Computed values

1. Sc2InN3 (Immm), -0.8% biaxial strain in the (010) plane: r²SCAN maximum first-shell N–neighbour separation r_max 2.315 Å, εzz (z normal to the (010) plane) 0.615 %